First-principles data

Ni₃Bi₂S₂ [R3̄m] | r²SCAN | unit cell volume (hexagonal axes) 377.8 Å³ | number of atoms in the cell 21
IrCo₂Ni₂Al₅ [P4mm] | PET-OMat-S (machine-learned potential) | unit cell volume 122.5 Å³ | number of atoms in the cell 10
Pb₂ZnS₃ [Amm2] | PBEsol | unit cell volume 548.5 Å³ | number of formula units Z 4
Na3Lu4YAg2O10 [R-3m] | r²SCAN | unit cell volume (hexagonal axes) 856.8 Å³ | number of atoms in the cell 60 | volume per atom 14.28 Å³
FrKAg₂Te₂ [P3̄m1] | PBEsol | unit cell volume (Z = 1) 203.5 Å³ | volume per atom 33.91 Å³
MgHg2WN4 [I-42m] | WC | unit cell volume 238.9 Å³ | number of formula units Z 2
Sc₂Ti₂O₇ [C2/m] | r²SCAN | unit cell volume 287.8 Å³ | number of formula units Z 2
AuAlGa [F4̄3m] | MACE-MPA-0 (machine-learned potential) | unit cell volume (12 atoms) 228.4 Å³ | volume per atom 19.04 Å³
Ga3AlP4 [R3m] | PBE | unit cell volume (hexagonal axes) 1001 Å³ | number of atoms in the cell 48
Tl₆SnI₁₀ [P3̄1m] | r2SCAN+rVV10 | unit cell volume 1269 Å³ | number of atoms in the cell 34
Mg2CoAl [P63/mmc] | r²SCAN | unit cell volume 132.2 Å³ | number of atoms in the cell 8
MnGa2 [P4/mmm] | r²SCAN | unit cell volume (Z = 1) 49.02 Å³
ScTiSbO₆ [P2₁2₁2] | r2SCAN+rVV10 | unit cell volume 404.3 Å³ | number of formula units Z 4
beta-SrSi₂ | PBEsol | unit cell volume 264.1 Å³ | number of formula units Z 4
Sr₄AsBiO [I4mm] | r²SCAN | unit cell volume (Z = 2) 418.9 Å³ | volume per atom 29.92 Å³
V₂Ta [P3̄m1] | LDA | unit cell volume (3 atoms) 42.69 Å³